DFT results

## BaAcNpO6 [P-31c]
r²SCAN + SOC results
magnitude of the valence-band spin splitting: 0.00 meV
coefficient α of the SOC-induced valence-band spin splitting: 0.00 eV Å
conduction-band spin splitting: 0.00 meV
spin-splitting strength α in the conduction band: 0.00 eV Å

## fluorite-type Al2Pt [#225], shear strain of +2.25% between the [001] and [110] directions
DFT (PBEsol) results
lowest ω_opt(Γ) (< 0 if imaginary): 234.2 1/cm

## C10H13NO6 [#1]
r²SCAN+rVV10 results
calculated E_g^dir: 4.72 eV

## B6YZr2 [#191]
DFT (PBEsol) results
remark: without LO-TO splitting
maximum zone-center phonon frequency (no LO-TO splitting): 780 1/cm

## Ta4NbMo5 [P4/mmm]
DFT (r2SCAN) results
ΔH_f: -0.18 eV atom⁻¹

## F8Li6Ni [#225]
r²SCAN+U results
principal component of the electric field gradient at the lithium site: 0.051 ×10²¹ V/m²
η of the EFG at Li: 0.83
absolute value of eQV_zz/h at the lithium nucleus: 0.049 MHz
maximum lithium nuclear quadrupole resonance (NQR) frequency: 0.027 MHz
principal component of the electric field gradient at the nickel site: 0.00 ×10²¹ V/m²

## C9H7N5 [P-1]
r²SCAN+rVV10 results
avg. Bader vol. (C): 10.1 Å³
avg. Bader vol. (H): 5.9 Å³
avg. Bader vol. (N): 14.6 Å³

## Al3Cu2Fe [#123]
DFT (r2SCAN) results
magnetization M: 0.00 Bohr magnetons per atom

## CsRbGeO2S [C2/m]
DFT (r2SCAN) results
number of 5p electrons per cesium atom in filled states: 5.9
DOS-weighted average of E − E_VBM over occupied Cs 5p states: -7.48 eV
number of 4p electrons per rubidium atom in filled states: 6.0
DOS-weighted average of E − E_VBM over occupied Rb 4p states: -9.89 eV
number of 4s electrons per germanium atom in filled states: 0.7
DOS-weighted average of E − E_VBM over occupied Ge 4s states: -7.39 eV

## anatase O2Ti, migration of the Sn interstitial, charge state +4
RPA+ on HSE06's orbitals results
remark: In r2SCAN a form with the displaced host atom further from the guest, or the host further rearranged, lies up to 0.2 eV below the lowest compact form; this method missed its lab check
3D migration barrier: 1.44 eV

## Ge2HgS2Te [#164]
TM results
volume per atom: 21.6 Å^3/atom

## AlCu2GaO4 [#164], electrons in the conduction band
r²SCAN + SOC results
thermoelectric power at 600 K and a carrier density of 1e+18 cm⁻³: -516 μV K⁻¹
thermoelectric power at 600 K and a carrier density of 1e+19 cm⁻³: -320 μV K⁻¹
thermoelectric power at 600 K and a carrier density of 1e+20 cm⁻³: -141 μV K⁻¹

## EuOsRhSi2 [#119]
DFT (r2SCAN) results
m(Eu): 6.68 μ_B
m(Os): -0.04 μ_B

## MgSiO3 post-perovskite [Cmcm]
G0W0+BSE results
n(589 nm) with excitonic effects: 1.767
experiment: MgSiO3 (clinoenstatite, P21/c): refractive index 1.66 (at 589 nm)

## orthorhombic LaO4Ta, ε_biax = +3% in the (100) plane
DFT (PBEsol) results
lowest ω_opt(Γ) (< 0 if imaginary): 71.12 1/cm

## AlCoPdTi [#216]
DFT (r2SCAN) results
interband part of Im ε(ω) at a photon energy of 3 eV: 18
interband part of Im ε(ω) at a photon energy of 5 eV: 9.6

## Al4O11Y4 [#6], neutral Al vacancy (5-fold site), relative to the pure elements, supercell of 38 atoms
DFT (r2SCAN) results
defect formation energy: 2.61 eV

## CoH6Li2Na [#164]
DFT (r2SCAN) results
calculated E_g^dir: 2.44 eV

## F-43m AlSb(110) on F-43m CdSe(110)
r²SCAN+rVV10 with dielectric-dependent hybrid r²SCAN band edges results
valence band step from the substrate to the film: 1.36 eV

## TiAgAu [I4mm], on the lattice of TiPtAu
DFT (r2SCAN) results
magnetization M: 0.22 Bohr magnetons per atom

## SeSiTh [#139], electrons in the conduction band
r²SCAN + SOC results
remark: The undoped crystal's own electrons and holes change the coefficient by 10 μV/K or more up to 10²⁰ per cm³ at 300 K, up to 10²¹ at 600 K and up to 10²¹ at 900 K, and the second set's often at heavier doping and lower temperature too. Those values, of which some even have their sign reversed, hang on the overlap, and on giving electrons and holes the same relaxation time. r2SCAN can close a real gap. HSE06 gives these bands no gap
maximum power factor divided by relaxation time at 300 K: 66 ×10¹⁰ W/(m K² s)

## CaIn2P2 [P63/mmc]
r²SCAN + SOC results
remark: The undoped crystal's own electrons and holes change the coefficient by 10 μV/K or more up to 10¹⁸ per cm³ at 900 K, and the second set's often at heavier doping and lower temperature too. Those values hang on the gap, and on giving electrons and holes the same relaxation time. r2SCAN usually makes a gap too narrow
intrinsic thermopower at 600 K: 89 μV K⁻¹
intrinsic thermopower at 900 K: 57 μV K⁻¹

## S3Sc2 [#2], mobile holes (h⁺)
HSE06 + SOC results
thermoelectric power at 300 K and a carrier density of 1e+18 cm⁻³: 493 μV K⁻¹
thermoelectric power at 300 K and a carrier density of 1e+19 cm⁻³: 301 μV K⁻¹
thermoelectric power at 300 K and a carrier density of 1e+20 cm⁻³: 138 μV K⁻¹
thermoelectric power at 300 K and a carrier density of 1e+21 cm⁻³: 41 μV K⁻¹

## Bi2HgK4 [#166]
r²SCAN+rVV10 shifted to the HSE06 gap results
n(0): 2.61
ε_inf: 6.83
refractive index at a wavelength of 589 nm: 4.11
long-wavelength birefringence: 0.946
refractive-index anisotropy at 589 nm: 3.588
direct absorption edge (α = 1 μm⁻¹): 1.49 eV

## Mo5Ta [#123]
DFT (r2SCAN) results
avg. Bader vol. (Ta): 15.2 Å³
avg. Bader vol. (Mo): 16.1 Å³

## B4Li7NiPd12 [#146], double counting: fixed, bands: pbesol, kelvin: 600
PBEsol+DMFT at 600 K with a fixed double counting, paramagnetic results
DMFT mass enhancement: 1.30
DMFT Sommerfeld coefficient C_el/T per formula unit: 29.0 mJ/(mol K²)
largest long-lived local moment along one axis in paramagnetic DMFT: 0.50 μ_B
largest equal-time local moment along one axis in DMFT: 1.00 μ_B

## GaV2O6 [P42nm]
r²SCAN+U results
average Bader charge of Ga: 2.05 e
average Bader charge of V: 2.33 e
average Bader charge of O: -1.12 e

## Ag3PdSc4 [#123], neutral Pd vacancy, Pd-rich regime
DFT (r2SCAN) results
formation energy before geometry optimization: 2.42 eV
ΔM_net: 0.0 μ_B

## Cl6In2TbTl [#146]
r²SCAN+rVV10 results
minimum terbium–chlorine bond distance d_min: 2.63 Å
minimum indium–chlorine bond distance d_min: 2.98 Å
minimum thallium–chlorine bond distance d_min: 3.07 Å

## PoSr [#225], at T = 300 K
r²SCAN+rVV10 results
cubic anharmonic force as a percentage of the harmonic force at classical thermal displacements: 20
percent 4-phonon contribution to τ⁻¹ of heat-carrying phonons: 14
wave-like tunneling share of κ_L in percent: 1

## BaInSn4 [#216]
DFT (r2SCAN) results
principal component of the electric field gradient at the barium site: 0.00 ×10²¹ V/m²
principal component of the electric field gradient at the indium site: 0.00 ×10²¹ V/m²
principal component of the electric field gradient at the tin site: 5.85 ×10²¹ V/m²
η of the EFG at Sn: 0.00

## Ag5IrSc6 [#65]
DFT (r2SCAN) results
interband part of Im ε(ω) at a photon energy of 3 eV: 8.5
interband part of Im ε(ω) at a photon energy of 5 eV: 6.7